Heusler Cu2HfAl (space group Fm-3m)
functional: DFT (r2SCAN)
energy below which phonons contribute half of the electrical resistivity at 77 K: 8.1 meV

Zr2NiAs2 (space group P63/mmc)
functional: DFT (r2SCAN)
energy below which phonons contribute half of the electrical resistivity at 77 K: 13 meV

WMo3 (space group P2/m)
functional: PBEsol+SOC
energy below which phonons contribute half of the electrical resistivity at 77 K: 22 meV

RhGa4Al (space group I4/mcm)
functional: DFT (r2SCAN)
energy below which phonons contribute half of the electrical resistivity at 77 K: 12 meV

TbNiAl (space group P-62m)
functional: DFT (r2SCAN)
energy below which phonons contribute half of the electrical resistivity at 77 K: 11 meV